Simulation summary

r2SCAN gives W3Ti (R-3m) a cell parameter a of 8.907 angstrom and a c-axis lattice parameter of 2.766 angstrom.
HSE06 gives indium selenobromide (InSeBr) (C2/m) a calculated 1L band gap of 3.21 eV.
r2SCAN+rVV10 gives stannite Cu2CdSiTe4 (I-42m) a second-order elastic constant C11 of 77.6 GPa, a second-order elastic constant C12 of 47.1 GPa, a second-order elastic constant C13 of 46.9 GPa, a second-order elastic constant C33 of 73.7 GPa, a second-order elastic constant C44 of 32.5 GPa and a second-order elastic constant C66 of 33.1 GPa.
r2SCAN predicts that Ru3V2Ge (Cmmm) has a relative change in magnetic moment per unit volumetric strain, (dM/M)/(dV/V) of 2.09 and a K of 254 GPa.
r2SCAN+rVV10 gives P63/m Nb3Se4(10-10) on P213 PdGa(100) a work of separation W_sep of 1.35 J/m², a shortest distance across the interface of 2.61 angstrom and an interfacial contact potential of -0.90 eV.
r2SCAN shifted to the HSE06 gap gives PaBi2K3O9 (P-3m1) a real part of the refractive index at 589 nm with the electric field perpendicular to c of 2.42 and a refractive index along the c axis at 589 nm of 2.43.
r2SCAN gives Zr3As4O20 (P-1) a formation energy of -1.88 eV/atom.
PBEsol gives CdCu (P4/mmm) a minimum optical phonon frequency ω_min at the Γ point (imaginary modes negative) of 164.5 cm^-1.